When Sr6ScCr(BO3)6 in R-3 is calculated with r2SCAN+U, the bulk elastic modulus is 97 GPa.
We ran r²SCAN on MgCdZn2S4 in I-42m (remark: signs depend on the cell's orientation) and found that its d14 (SHG) is 7.84 pm/V.
We ran r²SCAN on Hf3Zr2Ge3 in P63/mcm and found that its main component Vzz of the EFG tensor at Hf is -17.8 ×10²¹ V/m², its hafnium electric field gradient (EFG) asymmetry parameter is 0.15, its modulus of the hafnium nuclear quadrupole coupling e²Qq/h is 1453 MHz, its highest ν_NQR(Hf) is 311 MHz, its main component Vzz of the EFG tensor at Zr is 4.13 ×10²¹ V/m² and its zirconium electric field gradient (EFG) asymmetry parameter is 0.00.
We ran r²SCAN on Co substituting for Cu (next to 5 Al, 2 Cu and 3 Pt) in Pt2Cu3Al4 in P2/m (1 in 12) and found that its substitution energy is 0.0 eV.
When LaRhGa6 in P4/mmm is calculated with r²SCAN, the atomic volume is 19 A^3/atom.
We ran r2SCAN+rVV10 with HSE06 band edges on a chlorine substitutional on oxygen in Bi3B5O12 in Pnma (4c site at fractional coordinates (0.34, 0.25, 0.15), growth optimized for forming this defect) and found that its E_form at the VBM (q = +1) is -0.89 eV, its E_form at the VBM (q = 0) is 2.62 eV and its E_form at the VBM (q = -1) is 6.73 eV.
When Ta2CH2 in P-3m1 is calculated with r²SCAN, the modulus of rigidity (G) is 102 GPa and the tensile modulus is 267 GPa.
We ran r²SCAN on NaNd3GeS7 in P63 and found that its enthalpy of formation is -1.8 eV atom⁻¹.